{"compound": "intermetallic Y2IrZn16", "space_group": "R3m, No. 160", "method": "DFT-r2SCAN", "reflectance at a wavelength of 450 nm [%]": 58, "reflectance at a wavelength of 550 nm [%]": 56, "reflectance at a wavelength of 633 nm [%]": 59, "reflectance at a wavelength of 650 nm [%]": 61}
{"compound": "Ba2InTeSe5", "space_group": "Cmc21, No. 36", "method": "r²SCAN+rVV10", "ω_p [eV]": 1.76, "square root of the mean-square Fermi velocity [×10⁵ m/s]": 7.35, "bulk resistivity × electron mean free path [×10⁻¹⁶ Ω m²]": 117, "lowest free-carrier plasma energy [eV]": 0.05, "ω_p,max [eV]": 3.04, "ρλ along the most favorable axis [×10⁻¹⁶ Ω m²]": 39.0}
{"compound": "Nb4Mo2C3As3", "space_group": "C2/c, No. 15", "method": "DFT-r2SCAN", "ω_p [eV]": 2.91, "square root of the mean-square Fermi velocity [×10⁵ m/s]": 3.04, "bulk resistivity × electron mean free path [×10⁻¹⁶ Ω m²]": 18.9, "lowest free-carrier plasma energy [eV]": 2.66, "ω_p,max [eV]": 3.04, "ρλ along the most favorable axis [×10⁻¹⁶ Ω m²]": 17.1}
{"compound": "copper beryllium gallium selenide CuBe2GaSe4", "space_group": "I-42m, No. 121", "method": "DFT-r2SCAN", "principal EFG component V_zz at the Cu site [×10²¹ V/m²]": -0.47, "asymmetry parameter of the electric field gradient at Cu": 0.00, "magnitude of C_Q(Cu) [MHz]": 2.49, "position of the highest-frequency peak in the copper NQR spectrum [MHz]": 1.24, "principal EFG component V_zz at the Be site [×10²¹ V/m²]": 0.096, "asymmetry parameter of the electric field gradient at Be": 0.00}
{"compound": "barium chromium sulfide Ba3CrS5", "space_group": "P63/mcm, No. 193", "method": "DFT-r2SCAN", "calculated density [g/cm³]": 4.61, "decomposition energy ΔE_d (compound minus competing phases) [meV per atom]": 74, "cohesion energy [eV/atom]": 4.55, "N(E_F) [per eV per atom]": 0.07}
{"compound": "lanthanum vanadium silicide LaVSi", "space_group": "P4/nmm, No. 129", "method": "DFT-r2SCAN", "volume per atom [Å³ per atom]": 21.8}
{"compound": "Mg2ZnBeTe4", "space_group": "I-4", "method": "r²SCAN+rVV10", "heat of formation [eV/atom]": -0.74}
{"compound": "aluminum chromium oxide AlCrO3", "space_group": "R-3, No. 148", "system": "at 600 K", "method": "r²SCAN+U", "third-order anharmonic force in classically sampled thermal configurations as a percent of the harmonic force": 16, "4ph percentage of the scattering rate of heat-carrying modes": 5, "percentage of κ_lat carried by phonon coherences": 5}
{"compound": "potassium technetium chloride KTcCl6", "space_group": "R-3m, No. 166", "system": "+1.12% shear strain between [1-100] and [11-20]", "method": "DFT-PBEsol", "N(E) within ~0.2 eV of E_F [states/eV per atom]": 1.300, "strain energy per atom [meV per atom]": 0.016, "stress in shear [GPa]": 0.027}
{"compound": "C11H12ClNO4", "space_group": "P-1, No. 2", "method": "r²SCAN+rVV10", "shear modulus [GPa]": 6.2, "elastic modulus [GPa]": 16.7, "Poisson ratio": 0.34, "calculated density [g/cm³]": 1.59, "B [GPa]": 15.6, "universal elastic anisotropy index": 5.7}
{"compound": "Cu2CdGeTe2Se2", "space_group": "C2, No. 5", "system": "N on the Te site", "method": "DD-RSH-CAM", "(0/−) CTL above the VBM [eV]": 0.04, "(0/−) CTL below the CBM [eV]": 1.02}
{"compound": "NdNiO2", "space_group": "P4/mmm", "method": "r²SCAN+U", "single-crystal elastic constant C11 [GPa]": 347, "single-crystal elastic constant C12 [GPa]": 145, "single-crystal elastic constant C13 [GPa]": 65.7, "single-crystal elastic constant C33 [GPa]": 269, "single-crystal elastic constant C44 [GPa]": 54.9, "single-crystal elastic constant C66 [GPa]": 102}
{"compound": "SbP2O6F", "space_group": "C2/c, No. 15", "method": "r²SCAN+rVV10", "heat of formation [eV/atom]": -2.16}
{"compound": "calcium platinum germanide CaPt5Ge2", "space_group": "Immm, No. 71", "method": "DFT-r2SCAN", "Ca 3d projected DOS at the Fermi level (states/eV per Ca atom)": 0.26, "Pt 5d projected DOS at the Fermi level (states/eV per Pt atom)": 0.25, "Ge 4s projected DOS at the Fermi level (states/eV per Ge atom)": 0.037, "Ge 4p projected DOS at the Fermi level (states/eV per Ge atom)": 0.30}
{"compound": "Y3RhPt2Zn2Sn", "space_group": "Amm2, No. 38", "method": "DFT-r2SCAN", "L*": 73, "a*": 3, "CIELAB yellow-blue coordinate b*": -2, "chroma C*": 4}
{"compound": "Ag2GaBS4", "space_group": "I-4, No. 82", "system": "electron trapped by its own lattice distortion", "method": "DFT-r2SCAN", "remark": "no self-trapped carrier was found", "self-trapping energy [eV]": 0.00}
{"compound": "intermetallic Pd3Cu2Au7", "space_group": "Fmmm, No. 69", "method": "DFT-r2SCAN", "unscreened Drude plasma frequency ħω_p [eV]": 6.95, "unscreened plasma energy (minimum over polarisation directions) [eV]": 6.70, "−ε′/ε″ (633 nm)": 0.50, "solar absorptance at zero transmittance [%]": 32, "visible light transmittance of a 10 nm film [%]": 32, "hyperbolic spectral bandwidth Δ(ħω) [eV]": 0.00}
{"compound": "rhombohedral TlBiS2(0001) covered by cubic PbS(111), fit 2", "method": "r²SCAN+rVV10", "interface separation energy [J m-2]": 0.805, "shortest nearest-neighbour distance across the interface [Å]": 3.02, "dipole potential step across the interface [eV]": -0.0667}
{"compound": "In2Ru2O7", "space_group": "Fd-3m", "method": "DFT-r2SCAN", "calculated energy gap [eV]": 0.24}
{"compound": "gadolinium nickel antimonide GdNiSb2", "space_group": "P4/nmm, No. 129", "system": "(100) facet, terminated by GdNiSb2 over GdNiSb2", "method": "DFT-r2SCAN", "surface energy [J m-2]": 0.92}
{"compound": "intermetallic LuMn6Sn6", "space_group": "P6/mmm, No. 191", "method": "DFT-r2SCAN", "D(E_F) with spin-orbit interaction [per eV per atom]": 0.51}
{"compound": "thallium cerium fluoride Tl5Ce2F12", "space_group": "C2/m, No. 12", "method": "r²SCAN+U", "Ce 4f orbital occupancy per atom": 0.9, "occupied Ce 4f band center relative to the Fermi level [eV]": -1.62, "F 2p orbital occupancy per atom": 5.5, "occupied F 2p band center relative to the Fermi level [eV]": -4.30}
{"compound": "Tl4HgBr6", "space_group": "P4/mnc", "method": "r²SCAN+rVV10", "K_0 [GPa]": 22}
{"compound": "BaUS3", "space_group": "Imma", "method": "r²SCAN+rVV10", "electron DOS mass m_de [m0]": 1.6, "conduction band effective density of states N_c at 300 K [per cm³]": 5.1e+19, "E(next same-spin CB) − E(lowest CB) [eV]": 0.20, "spin splitting between the conduction band edges [eV]": 0.92, "effective mass of a hole (m*_h) [m0]": 3.4, "m_h* (DOS) [m0]": 3.9}